At the LDA level, body-centered tetragonal indium metal shows a cell volume V (2 atoms) of 49.60 Å³ and a volume per atom of 24.80 Å³. According to Stillinger-Weber (force field), Zn5SeTe4 (space group R3m) has a unit cell volume (hexagonal axes) of 815.9 Å³ and a number of formula units Z of 3. At the r2SCAN level, CuNi3O4 (space group P4/nmm) shows a unit cell volume (16 atoms) of 146.6 Å³. At the r²SCAN+D4 level, La4S2O4(SO4) (space group C222) shows a cell volume (30 atoms) of 498.6 Å³. At the PBEsol level, full-Heusler MnPd2Sn shows a unit cell volume (Z = 4) of 252.6 Å³ and a volume per atom of 15.79 Å³. According to r²SCAN+rVV10, Li3Y2P3 (space group R-3m) has a conventional cell volume (hexagonal axes, 24 atoms) of 423.6 Å³ and a volume per atom of 17.65 Å³. At the r²SCAN+rVV10 level, KGa3Te8Cl12 (space group R32) shows a unit-cell volume (hexagonal axes) of 2314 Å³ and a number of formula units Z of 3. According to PBE+U, Ag2CrSiO5 (space group P4/nmm) has a cell volume V (18 atoms) of 229.0 Å³. At the AM05 level, NbOS (space group Cmmm) shows a unit cell volume (Z = 4) of 182.8 Å³. At the PBEsol level, Ca2Ga3Zn (space group Cm) shows a conventional cell volume (Z = 2) of 243.3 Å³. According to r2SCAN, CrCuAl (space group I4mm) (remark: not the ground state; doubtful) has a conventional cell volume of 74.05 Å³, a number of formula units Z of 2 and a volume per atom of 12.34 Å³. At the HSEsol level, YScCu2Ga2 (space group P-3m1) shows a volume of the unit cell (Z = 1) of 105.1 Å³. According to r2SCAN, Mg2Pd3Cu (space group P-3m1) has a conventional cell volume (Z = 1) of 87.78 Å³. At the PBE level, La2TiFeO6 (space group P4/mmm) shows a unit cell volume (Z = 1) of 121.2 Å³ and a volume per atom of 12.12 Å³. At the r²SCAN+rVV10 level, Li2BaTiS4 (space group I-42m) shows a cell volume V of 363.5 Å³ and a number of formula units Z of 2. According to r2SCAN, cobalt(II,III) sulfide (Co3S4) (space group C2/m) has a unit cell volume (42 atoms) of 571.6 Å³. At the revPBE+D3(BJ) level, Cs2FI (space group R-3m) shows a unit cell volume (hexagonal axes) of 496.2 Å³ and a number of formula units Z of 3. At the r²SCAN+D4 level, S4I (space group P21) shows a unit-cell volume of 631.0 Å³ and a number of atoms in the cell of 20. According to MACE-MPA-0 (machine-learned potential), SrGeCO (space group P3m1) has a unit cell volume (Z = 1) of 77.69 Å³. According to HSE06, CsRb3Pd2H4 (space group Amm2) has a unit-cell volume of 504.7 Å³, a number of formula units Z of 2 and a volume per atom of 25.23 Å³. According to r²SCAN+rVV10, Pb2SnTeSe2 (space group P-3m1) has a cell volume V of 179.2 Å³ and a number of formula units Z of 1. According to r²SCAN+D3(BJ), La2OsPd (space group Amm2) has a unit-cell volume of 189.6 Å³ and a number of formula units Z of 2. At the PBE+D3(BJ) level, In3GaTe4 (space group P3m1) shows a unit cell volume of 269.3 Å³ and a number of formula units Z of 1. At the r²SCAN+rVV10 level, zirconium selenite (Zr(SeO3)2) (space group R-3) shows a unit cell volume (hexagonal axes, 27 atoms) of 437.9 Å³. At the r2SCAN level, HfPdAgAl (space group F-43m) shows a volume of the unit cell of 270.4 Å³ and a number of atoms in the cell of 16. At the PBE level, Ca2Ni4Cu2P5 (space group I4/mmm) shows a volume of the unit cell (Z = 2) of 370.5 Å³ and a volume per atom of 14.25 Å³. At the r2SCAN level, half-Heusler LiInGe shows a volume of the conventional unit cell (12 atoms) of 252.2 Å³. At the r2SCAN level, CdGa2SnN4 (space group Pmn2_1) shows a unit-cell volume of 213.1 Å³, a number of formula units Z of 2 and a volume per atom of 13.32 Å³. At the r2SCAN level, Ga3B4P7 (space group I-4m2) shows a volume of the unit cell of 421.2 Å³ and a number of formula units Z of 2. According to PBE0+SOC, Lu3ScS4F4 (space group I4mm) has a unit cell volume of 360.3 Å³ and a number of atoms in the cell of 24. According to r2SCAN, titanium sesquisulfide (Ti2S3) (space group C2/m) has a volume of the unit cell (Z = 4) of 349.6 Å³. At the PBEsol level, ZnO (space group P3m1) shows a cell volume (Z = 5) of 117.7 Å³.